- orthorhombic Ti2ZnN (Cmcm, #63): the RPA on formation and cohesion (on r²SCAN's orbitals) RPA cohesive energy 4.82 eV/atom